| crystal | symmetry | functional | result |
|---|---|---|---|
| rhombohedral KCeO2 | R-3m, #166 | DFT (r2SCAN) | unit cell volume (hexagonal axes, Z = 3) 215.2 Å³ |
| orthorhombic Sb6O13 | Imm2, #44 | r²SCAN+rVV10 | unit cell volume 542.6 Å³; number of atoms in the cell 38 |
| orthorhombic Ca2OS | Pmmn, #59 | CHGNet 0.3.0 (machine-learned potential) | unit cell volume 155.9 Å³; number of atoms in the cell 8; volume per atom 19.49 Å³ |
| Zr2Ni2In | Cmmm | DFT (r2SCAN) | unit cell volume 176.3 Å³; number of atoms in the cell 10 |